Formula	Symmetry	System	measured	Functional	Remark	Result
VHfS4	I-4	in the ferromagnetic phase	-	PBEsol	doubtful: the average over energy may be far from the value at the Fermi level itself, and can even change the other way	density of states within about 0.4 eV of the Fermi level 0.498 states/eV per atom
AgCd2AlS4	I-42m	free holes	-	r²SCAN + SOC	-	Seebeck coefficient at 900 K (doping 1e+18 per cm³) 820 μV/K; Seebeck coefficient at 900 K (doping 1e+19 per cm³) 622 μV/K; Seebeck coefficient at 900 K (doping 1e+20 per cm³) 423 μV/K; Seebeck coefficient at 900 K (doping 1e+21 per cm³) 222 μV/K
LiRh3Ge6 (10-12) surface	P-3m1	-	-	r2SCAN	-	work function 4.10 eV
Ca3ScMg4	P4/mmm	-	-	r2SCAN	-	colour CIELAB (L*) 79; colour CIELAB (a*) 2; colour CIELAB (b*) 1; colour CIELAB (C*) 2
ZnCr2O4	Fd-3m	(110) surface, ending in half a plane of O over half a plane of Cr, half a plane of O and ZnCrO2	-	r²SCAN+U	-	outer atoms move out from slab middle (O) -0.01 Å
Ga2PAs	Cm	+3% (010) biaxial strain, out-of-plane dimension fixed	-	GFN1-xTB (tight binding)	-	energy relative to the unstrained cell 17.98 meV/atom; mean in-plane stress, positive in tension 3.887 GPa
Fr4I3Cl	Cmmm	-	-	r²SCAN+rVV10	-	volume 55.8 Å³/atom
OsB2 contact on 6H-SiC(000-1)	-	-	-	r2SCAN	-	interface energy 1.76 J/m²
Zr6FeIn2	P-62m	-	-	r2SCAN	-	states at the Fermi level 0.78 per eV per atom
Sr4GaGe3	Pmm2	-	-	r2SCAN	-	colour CIELAB (L*) 71; colour CIELAB (a*) -4; colour CIELAB (b*) -3; colour CIELAB (C*) 5
amorphous Ge–Sb–Se (25 at.% Ge, 20 at.% Sb and 55 at.% Se)	-	-	-	r²SCAN+rVV10	a learned potential made the glass	mean Born charge (Ge) 2.21 e; mean Born charge (Sb) 2.29 e; mean Born charge (Se) -1.80 e
Ca2MoO5	C2	-	-	r2SCAN	-	elastic constant (C11) 125 GPa; elastic constant (C12) 53.5 GPa; elastic constant (C13) 55.6 GPa; elastic constant (C22) 98.0 GPa; elastic constant (C23) 65.5 GPa; elastic constant (C33) 171 GPa
B2 MgAg	-	-	formation enthalpy = -37.6 kJ/mol (B2)	HSE06+D3	-	energy of formation -0.26 eV/atom
orthorhombic BaH2(001) with a monoclinic As2Te3(100) overlayer	-	-	-	r²SCAN+rVV10	-	work of separation 0.28 J/m²; shortest distance across 2.95 Å; interface dipole 0.76 eV
MnRuAs2P2	P2/m	1 + 1 superlattice	-	PBEsol	-	density of states within about 0.4 eV of the Fermi level 0.378 states/eV per atom; spin polarisation near the Fermi level -54.92 %; largest spin moment on one atom 1.032 μB
NbSb2 (niobium diantimonide)	C2/m	-	-	r2SCAN	-	mean phonon frequency (Nb) 192 cm-1; mean phonon frequency (Sb) 136 cm-1